Compound; Space group; System; Theory; Result
Ag2CdGeTeS3(010) slab; Cm, monoclinic; -; the study of adsorption in HSE06 (starting from r2SCAN+rVV10's structures); "E_ads(O) from HSE06 1.55 eV; E_ads(S) from HSE06 0.49 eV; oxygen adsorption energy minus sulfur adsorption energy with the HSE06 hybrid functional 1.07 eV"
Ni2CuSn(110) slab; Fm-3m, cubic; -; the study of adsorption in HSE06 (starting from r2SCAN's structures); "E_ads(O) from HSE06 1.05 eV; E_ads(N) from HSE06 0.83 eV; nitrogen adsorption energy minus oxygen adsorption energy with the HSE06 hybrid functional -0.22 eV"
Pr2Al2Ge; Cmcm; (010) surface; the study of adsorption in HSE06 (starting from r2SCAN's structures); E_ads(O) from HSE06 -1.007 eV
Sc5Ge2Sb2(100) slab; Cmce, orthorhombic; -; the study of adsorption in HSE06 (starting from r2SCAN's structures); E_ads(O) from HSE06 -2.49 eV